Simulation summary

With DFT-r2SCAN, we obtain for Co2PdPtGe2 (space group P21/m) a largest local moment of 1.02 μ_B, a saturation magnetization of 0.23 T, an absolute value of the spin polarization at EF of 45 % and an energy change from FM to the most stable non-FM ordering of 11 meV per magnetic atom.
Calculations on orthorhombic IrTaO5 (space group Cmmm) with r²SCAN+rVV10 (remark: the magnetic order is undecided) yield a largest local moment of 0.07 μ_B, a saturation magnetization of 0.01 T, an absolute value of the spin polarization at EF of 40 % and an energy change from FM to the most stable non-FM ordering of 1 meV per magnetic atom.